According to r²SCAN, AlGeO3 (P-31m) has an elongation at peak tensile stress of 16 % and a c-axis ideal tensile strength σ_ideal of 16.52 GPa.